Simulation summary

Hf3Nb2Ga3 [P63/mcm] was studied in DFT-r2SCAN (remark: metallic, and in good metals electrons carry most of the heat), where its Pugh ratio (K/G) equals 1.61, its longitudinal wave velocity equals 5.05 km s⁻¹, its shear sound velocity equals 2.95 km s⁻¹, its v<sub>m</sub> equals 3.27 km s⁻¹, its characteristic Debye temperature Θ equals 369 K and its minimum lattice contribution to the thermal conductivity equals 0.88 W/(m K).
C<sub>17</sub>H<sub>14</sub>O<sub>3</sub> [No. 2] was studied in r2SCAN+rVV10, where its E<sub>hull</sub> equals 227 meV atom⁻¹, its cohesion energy equals 5.20 eV per atom and its calculated density equals 1.44 g/cc.
TiCu<sub>4</sub>Zn<sub>5</sub> [No. 123] was studied in DFT-r2SCAN, where its NN Cu–Zn separation equals 2.53 Å and its NN Ti–Zn separation equals 2.77 Å.
Within rVV10, TaSnSSe<sub>3</sub> [No. 156] (+3% [11-20]/[1-100] shear strain) is found to have a lowest Γ-point phonon frequency excluding acoustic modes (imaginary reported as negative) of 22.01 cm^-1.
Ni<sub>5</sub>GaB [No. 123] was studied in DFT-r2SCAN, where its electric field gradient (EFG) V<sub>zz</sub> at gallium nuclei equals -0.58 ×10²¹ V/m², its η of the EFG at Ga equals 0.00, its magnitude of the Ga quadrupole coupling constant equals 2.40 MHz, its highest ν<sub>NQR</sub>(Ga) equals 1.20 MHz, its electric field gradient (EFG) V<sub>zz</sub> at boron nuclei equals 0.28 ×10²¹ V/m² and its η of the EFG at B equals 0.00.
LaCo<sub>2</sub>B<sub>2</sub>C [No. 139] was studied in DFT-r2SCAN, where its energy width ΔE of the hyperbolic window equals 0.02 eV and its mean ε2 over 800–2500 nm (interband only, no Drude term) equals 29.
Within HSE06+SOC, SnP<sub>3</sub> (tin triphosphide) [No. 166] is found to have a Seebeck coefficient S (undoped, DOS scattering, 300 K) of 5 μV K⁻¹, a Seebeck coefficient S (undoped, DOS scattering, 600 K) of 10 μV K⁻¹ and a Seebeck coefficient S (undoped, DOS scattering, 900 K) of 12 μV K⁻¹.
Within DFT-r2SCAN, Ca<sub>2</sub>CuFeO<sub>3</sub>S [No. 129] is found to have a V/N of 13.5 Å3/atom.